Simulation summary

At the r2SCAN+rVV10 level, Sr2LaSe3 (space group No. 12) shows an unscreened plasma frequency of 3.25 eV, a v_F,rms of 5.93 ×10⁵ m/s, a bulk resistivity × electron mean free path of 28.2 ×10⁻¹⁶ Ω m², a lowest plasma frequency ω_p of 3.00 eV, a max. plasma freq. of 3.42 eV and a ρλ product along the best axis of 25.9 ×10⁻¹⁶ Ω m².
According to r2SCAN, ZrTa2Rh (space group No. 99) has a single-crystal elastic constant C11 of 251 GPa, a single-crystal elastic constant C12 of 191 GPa, a single-crystal elastic constant C13 of 143 GPa, a single-crystal elastic constant C33 of 238 GPa, a single-crystal elastic constant C44 of 80.7 GPa and a single-crystal elastic constant C66 of 79.2 GPa.